Calculated properties

Cu3Au-type HfPt3 by DFT (r2SCAN) -> electron-phonon mass enhancement parameter λ 0.034, mean free path of electrons at 300 K 116.5 nm